First-principles data

We ran DFT-r2SCAN on Ba$_2$CuSi (space group R3m) and found that its cell volume per atom is 37.1 Å3/atom.
We ran DFT-r2SCAN on Mg$_{10}$Ir$_{19}$B$_{16}$ (space group I-43m) and found that its cell volume per atom is 13.1 Å3/atom.
We ran DFT-r2SCAN on PrVO4 (space group I41/amd) and found that its phonon cutoff frequency is 952 cm-1, its maximum longitudinal phonon frequency at the Gamma point is 951 cm-1, its DOS-weighted average phonon frequency ω$_{av}$ is 377 cm-1, its equivalent Debye temperature for the first phonon frequency moment is 724 K, its largest gap in the vibrational density of states (VDOS) is 266 cm-1 and its zero-point energy is 70.2 meV atom⁻¹.
When VMo$_2$S$_4$ (space group C2/m) is calculated with DFT-PBEsol, the net spin moment is 0.23 μB/atom.
We ran DFT-r2SCAN on ordered Mg$_{0.5}$Cd$_{0.5}$Se$_{0.5}$S$_{0.5}$ (space group R3m) and found that its powder SHG coefficient is 7.21 pm/V, its largest nonlinear optical coefficient d with fundamental and second harmonic polarised in the same direction is 12.0 pm/V and its nonlinear optical Miller delta δ$_M$ is 0.119 pm/V.
When fcc Au(111) on a cubic BeSe(110) substrate is calculated with r2SCAN+rVV10 (remark: this method failed a lab check: work of separation), the work per unit area to separate the interface into two free surfaces is 0.780 J/m2.
We ran DFT-r2SCAN on Ni3Zn4 (space group R-3m) and found that its Im ε$_{inter}$ at ħω = 3 eV is 12 and its Im ε$_{inter}$ at ħω = 5 eV is 5.5.
We ran r2SCAN+rVV10 on Y$_6$Ge$_2$SbTe$_3$ (space group C2/m) and found that its mean Bader basin volume V$_{Bader}$ of Y is 16.7 Å^3, its mean Bader basin volume V$_{Bader}$ of Ge is 36.3 Å^3, its mean Bader basin volume V$_{Bader}$ of Sb is 40.5 Å^3 and its mean Bader basin volume V$_{Bader}$ of Te is 41.2 Å^3.
We ran DFT-HSE06 on Li4CrNbW2O12 (space group P1) and found that its maximum absolute local magnetic moment on Cr (atomic-sphere integration) is 2.42 μB.
When Sc$_2$NiPdC (space group P4/mmm) is calculated with DFT-r2SCAN, the Ni quadrupolar coupling magnitude is 26.3 MHz, the highest Ni NQR frequency is 13.1 MHz, the electric field gradient (EFG) V$_{zz}$ at palladium nuclei is 2.05 ×10²¹ V/m², the asymmetry parameter η of the Pd EFG tensor is 0.00, the Pd quadrupolar coupling magnitude is 32.7 MHz and the highest Pd NQR frequency is 9.81 MHz.
We ran DFT-r2SCAN on ordered TiGe$_{0.125}$Si$_{0.875}$ (space group P-1) and found that its rms vibrational amplitude of titanium along a single axis at T = 0 K is 0.040 Å, its rms vibrational amplitude of germanium along a single axis at T = 0 K is 0.036 Å and its rms vibrational amplitude of silicon along a single axis at T = 0 K is 0.045 Å.
We ran r2SCAN+rVV10 on InGa2UCl8 (space group P2/m) and found that its net spin moment is 0.00 μB/atom.
We ran DFT-r2SCAN on CoNiCuSi (space group F-43m) and found that its cell volume per atom is 10.8 Å3/atom.
We ran DFT-r2SCAN on Ti3Si2 (space group P4/mbm) and found that its gravimetric H$_2$ uptake in the first step is 0.34 %.
We ran DFT-HSE06 on Ba$_2$CoRuO$_6$ (space group I4/mmm) and found that its calculated bandgap is 1.63 eV.
We ran DFT-r2SCAN on Rh$_2$TaSn (space group I4/mmm) and found that its d ln μ/d ln V of the magnetic moment μ is 7.77 and its bulk modulus is 220 GPa.